r2SCAN+rVV10 gives tetragonal Cl4Cs2Pb in #139 a nearest neighbours (Pb–Cl) of 2.80 Å and a nearest neighbours (Cs–Cl) of 3.36 Å.

DFT-r2SCAN predicts that tetragonal AuPt2Ti2 in #127 has a nearest neighbours (Ti–Pt) of 2.59 Å and a nearest neighbours (Pt–Au) of 2.92 Å.